MoSi2-type Cr2Al was studied in r2SCAN meta-GGA (remark: doubtful: the cells may be in different spin or electronic states, so their differences needn't come from the stated change), where its Young's modulus (Voigt–Reuss–Hill average) equals 289.2 GPa.